First-principles data

tetragonal Zr₄TaC₅ (I4/m, No. 87) | LDA (remark: doubtful: it includes the strain energy of another functional's geometry) | formation energy: -0.96 eV per atom
Fm-3m Pd(111) on Fm-3m CoSi2(111) | r2SCAN+rVV10 | work of separation W_sep: 4.18 J m⁻² | shortest interfacial contact distance: 2.23 Å | contact potential difference: 0.11 eV
Sr3As4 (Fdd2), N on As's site, site 16b at 0.09 0.33 0.48, in the growth that favours it most | r2SCAN+rVV10 with HSE06 band edges | defect formation enthalpy with the Fermi energy at midgap: 2.41 eV
triclinic Bi₆IrO₁₂ (P1̄, No. 2) | r2SCAN | volume: 14.8 Å³ per atom
MgHgS2 (Pmc21) | AM05 | volume: 24.2 Å³ per atom
cubic NaNiH₃ (Pm3̄m, No. 221) | r2SCAN | rms vibrational amplitude of sodium along a single axis at T = 298 K: 0.096 Å | rms vibrational amplitude of nickel along a single axis at T = 298 K: 0.068 Å | rms vibrational amplitude of hydrogen along a single axis at T = 298 K: 0.142 Å
orthorhombic TeSeO₄ (Ima2, No. 46) | HSE06+BSE | binding energy of the lowest Q = 0 exciton: 0.588 eV | E_opt (first bright exciton): 3.671 eV | real part of the complex refractive index at 589 nm with excitonic effects: 2.318
monoclinic Co₅SbO₈ (C2/c, No. 15), 121Sb Mössbauer parameters | r2SCAN | Sb Mössbauer isomer shift with respect to InSb: 6.79 mm/s | quadrupole coupling eQV_zz at the Sb site: 0.81 mm/s | electric field gradient Vzz at Sb: -1.85 ×10²¹ V/m² | asymmetry parameter of the electric field gradient at Sb: 0.80
orthorhombic Si (Imma, No. 74) | r2SCAN | conduction-band effective mass along a: 0.27 mₑ | effective mass of electrons along the crystallographic b axis: 0.35 mₑ | effective mass of electrons along the crystallographic c axis: 0.36 mₑ [measured: Si (phase not stated): electron mass = 0.19 m_e (smallest effective mass)]
orthorhombic Ba₃SiS₅ (Pnma, No. 62), (1 0 0) surface plane, Ba termination above S and 2 S, from the bulk band edges | HSE06 | conduction band minimum below the vacuum level: 0.96 eV
cubic ThAu₂Hg (Fm3̄m, No. 225) | r2SCAN | DOS at the Fermi level: 0.51 per eV per atom
tetragonal Ca₂VO₄ (I4̄2d, No. 122) | r2SCAN+U | in-plane (ab) hole effective mass: 32 mₑ | hole effective mass along c: 26 mₑ
hexagonal CaZnGe (P6₃/mmc, No. 194) | PBEsol | lowest ω_opt(Γ) (< 0 if imaginary): 38.25 cm^-1
triclinic Ra₂Po₃ (P1̄, No. 2) | r2SCAN+rVV10 | volume: 47.2 Å³ per atom
monoclinic AlGa₃N₄ (010) [wurtzite (11-20)] on ε-GaSe (0001) | r2SCAN+rVV10 with HSE06 band edges | valence band offset Ev(AlGa₃N₄) − Ev(GaSe): -0.86 eV | conduction band offset Ec(AlGa₃N₄) − Ec(GaSe): 1.09 eV
tetragonal Cu₂InGaS₄ (I4̄, No. 82) | HSE06 | theoretical smallest valence-to-conduction band separation at the same k-point: 1.67 eV
orthorhombic Pb₂ScAlSe₅ (Cmc2₁, No. 36) | r2SCAN+rVV10 | theoretical smallest valence-to-conduction band separation at the same k-point: 1.75 eV | theoretical fundamental gap including spin–orbit effects: 0.94 eV
La2Bi2Ti3O12 (Fmm2) | GW (G₀W₀@r2SCAN) | theoretical smallest valence-to-conduction band separation at the same k-point: 4.17 eV | renormalisation factor Z at the valence-band maximum: 0.75 | QP weight at the CBM: 0.76 | theoretical fundamental gap including spin–orbit effects: 3.97 eV | theoretical smallest same-k valence-to-conduction gap with SOC: 4.13 eV
cubic Li₁₀B₁₄O₂₅Cl₂ (F23, No. 196), conduction-band electrons | r2SCAN with spin–orbit coupling | thermoelectric power at 600 K and a carrier density of 1e+18 cm⁻³: -631 uV/K | thermoelectric power at 600 K and a carrier density of 1e+19 cm⁻³: -433 uV/K | thermoelectric power at 600 K and a carrier density of 1e+20 cm⁻³: -237 uV/K | thermoelectric power at 600 K and a carrier density of 1e+21 cm⁻³: -44 uV/K
YPtAl3 (P21/m) | r2SCAN | volume: 18.8 Å³ per atom
non-crystalline S₆₅Sb₂₁Te₁₄ | r2SCAN+rVV10 (remark: a learned potential made the glass) | density: 3.83 g/cm3
BiP3 (R3) | PBEsol | lowest ω_opt(Γ) (< 0 if imaginary): 106.6 cm^-1 | direction-averaged lattice contribution to the thermal conductivity at room temperature: 4.700 W m-1 K-1 | κL (⊥ c, 300 K): 4.299 W m-1 K-1 | c-axis lattice thermal conductivity at room temperature: 5.502 W m-1 K-1 | average lattice thermal conductivity of the isotopically pure crystal at room temperature: 4.700 W m-1 K-1
(C3H5ON2)(NO3) (Cc) | r2SCAN+rVV10 shifted to the HSE06 gap | long-wavelength refractive index: 1.68 | ε_inf: 2.84 | n(589 nm): 1.71 | Δn (long-wavelength limit): 0.289 | 589 nm birefringence: 0.307 | Abbe number: 38
hexagonal V₄SiC₂As (P6̄m2, No. 187) | r2SCAN | ε1 at 633 nm: -0.43 | Im(ε) at 633 nm: 21
(NH4)2CO3·H2O (Pnma) | r2SCAN+rVV10 | average Bader volume of C: 3.6 Å^3 | average Bader volume of H: 2.3 Å^3 | average Bader volume of O: 17.6 Å^3 | average Bader volume of N: 17.3 Å^3
trigonal In₄N₂PSb (P3m1, No. 156) | r2SCAN | lowest ω_opt(Γ) (< 0 if imaginary): 26.86 cm^-1
rhombohedral Ti₂VCr₂N₅ (R3m, No. 160) | PBEsol | formation energy: -1.25 eV per atom
orthorhombic Pb₄SSe₂Te (Cmmm, No. 65), As_Se, 1 in 8 | r2SCAN-L (remark: doubtful: it includes the strain energy of another functional's geometry) | ΔE_sub: 1.81 eV
tetragonal Hf₄CuAu (P4/mmm, No. 123) | r2SCAN | DOS at the Fermi level: 0.48 per eV per atom
hexagonal Ti₂InN (P6₃/mmc, No. 194) | HSE06 | lowest ω_opt(Γ) (< 0 if imaginary): 65.59 cm^-1
tetragonal NiPt₂Cu (P4/mmm, No. 123) | r2SCAN with spin–orbit coupling | magnetic anisotropy constant K: -1.54 MJ/m³ | E_MAE: -0.51 meV per magnetic atom | spin-only saturation magnetization μ₀M_s: 0.28 T
rhombohedral Sr₂SeS (R3̄m, No. 166), conduction-band electrons | r2SCAN with spin–orbit coupling | maximum power factor divided by relaxation time at room temperature: 10 ×10¹⁰ W/(m K² s) | maximum power factor divided by relaxation time at 600 K: 29 ×10¹⁰ W/(m K² s) | maximum power factor divided by relaxation time at 900 K: 52 ×10¹⁰ W/(m K² s)